First-principles data

r2SCAN+rVV10 predicts that a-Si45As6Se49 (at.%) (remark: a learned potential made the glass; this method failed its lab check; its conductivities tend to be low) has an Allen–Feldman (AF) thermal conductivity at T = 300 K of 0.204 W/(m K) and a thermal diffusivity at 300 K of 0.157 mm²/s. r2SCAN+U gives double perovskite Mn2FeSbO6 an rms displacement of Mn along the a axis at 298 K of 0.083 angstrom, an rms displacement u_rms of Mn along [010] at T = 298 K of 0.078 angstrom, a r.m.s. amplitude of thermal vibration of Mn along the c-axis at T = 298 K of 0.090 angstrom, an rms displacement of Fe along the a axis at 298 K of 0.065 angstrom, an rms displacement u_rms of Fe along [010] at T = 298 K of 0.062 angstrom and a r.m.s. amplitude of thermal vibration of Fe along the c-axis at T = 298 K of 0.065 angstrom. DFT (PBEsol) gives tetragonal PdNiGaAl [#99] a softest optical mode frequency at q = 0 (negative if unstable) of 105.9 1/cm, a phonon contribution to the basal-plane electrical resistivity at 300 K of 10.57 μΩ-cm, a phonon contribution to the c-axis resistivity at 300 K of 12.44 μΩ-cm, an electron-phonon coupling constant λ of 0.491 and a mean free path of electrons at 300 K of 9.667 nm. r2SCAN + SOC gives holes in CaGa2As2O7 [R32] a maximum power factor per unit relaxation time (PF/τ) at 300 K of 22 ×10¹⁰ W/(m K² s), a maximum power factor per unit relaxation time (PF/τ) at 600 K of 25 ×10¹⁰ W/(m K² s) and a maximum power factor per unit relaxation time (PF/τ) at 900 K of 25 ×10¹⁰ W/(m K² s). DFT (r2SCAN) predicts that PdGeSbO6 [C2/c] has an effective valence band density of states (300 K) of 3e+19 cm^-3, an E(VB) − E(VB−1) in the spin channel of the valence-band maximum of 0.45 eV and an energy spacing ΔE between the α- and β-spin valence-band tops of 0.40 eV. DFT (r2SCAN) predicts that tetragonal PrCuSb2 [#129] has a ⟨V_Bader⟩(Pr) of 21.5 Å3, a ⟨V_Bader⟩(Cu) of 15.1 Å3 and a ⟨V_Bader⟩(Sb) of 30.6 Å3. DFT (r2SCAN) predicts that TaNb2Mo3 [Cmmm] has a volume of 17 A^3/atom. r2SCAN+U predicts that triclinic Fe3(P2O7)2 [#1] (remark: Some of its fitted couplings may be false, so none of these values can be relied on) has an asymptotic Curie temperature of -43 K.